Simulation summary

[r²SCAN+rVV10] K2SrUSe4 in P2/m, no. 10: magnetic moment = 0.25 μB per atom
[r²SCAN shifted to the HSE06 gap] Li2AgTcCl8 in C2/m, no. 12: RI (long-wavelength limit) = 2.41, ε∞ = 5.82, zero-frequency electronic birefringence Δn(0) = 0.964, double refraction for 589 nm light = 3.047, lowest photon energy with direct absorption coefficient α_dir ≥ 1 μm⁻¹ = 1.37 eV